Calculated properties

At the r2SCAN level, Ga₉Ti₃₀CsC₁₈O₆ (P-62m) shows a unit cell volume (64 atoms) of 840.3 Å³.